DFT results

formula & space group & functional & remark & total spin moment per formula unit [μB] \\
\hline
tetragonal Sn$_{2}$RuNiEr$_{2}$SiTe & #129 & r²SCAN & 4f moments left out & 0.00 \\
orthorhombic Co$_{2}$LuSiC & #63 & r2SCAN+rVV10 & - & 0.00 \\
monoclinic Na$_{3}$Nb$_{3}$O$_{12}$B$_{2}$ & #9 & r²SCAN & - & 0.00 \\
Ca3Mn2O5 & Immm & PBE+U & another spin order may be lower & 8.29 \\
CoPd5 & R32 & DFT-LDA & - & 3.8 \\
RaBaCo2O6 & Pmc21 & r²SCAN & - & 0.00 \\
cubic CeCs$_{2}$Br$_{6}$ & #225 & r²SCAN & - & 0.00 \\
tetragonal Al$_{2}$Co$_{3}$Hf & #123 & r²SCAN & - & 0.00 \\